DFT results

## Nd₃FeO₆ (space group #36)
r²SCAN+U results
average QTAIM atomic volume of Nd: 16.7 Å^3
average QTAIM atomic volume of Fe: 10.3 Å^3
average QTAIM atomic volume of O: 15.0 Å^3

## Ba2AlSbSe5 (space group Cmc21)
r²SCAN+rVV10 results
average QTAIM atomic volume of Ba: 26.7 Å^3
average QTAIM atomic volume of Al: 6.7 Å^3
average QTAIM atomic volume of Sb: 23.0 Å^3
average QTAIM atomic volume of Se: 35.9 Å^3